Calculated properties

Calculations on orthorhombic Ca$_{3}$AgGa [Cmcm] with r2SCAN meta-GGA (remark: metallic, and in good metals electrons carry most of the heat) yield a B/G ratio of 1.65, a longitudinal sound velocity v$_{L}$ of 4.03 km/s, a transverse sound velocity of 2.33 km/s, an average elastic wave velocity v$_{m}$ of 2.59 km/s, a characteristic Debye temperature Θ of 253 K and a minimum lattice thermal conductivity κ$_{min}$ of 0.52 W m⁻¹ K⁻¹.

Calculations on SnSbSe [R-3m] with r²SCAN+rVV10 yield a B/G ratio of 1.77, a longitudinal sound velocity v$_{L}$ of 2.99 km/s, a transverse sound velocity of 1.70 km/s, an average elastic wave velocity v$_{m}$ of 1.89 km/s, a characteristic Debye temperature Θ of 182 K and a minimum lattice thermal conductivity κ$_{min}$ of 0.37 W m⁻¹ K⁻¹.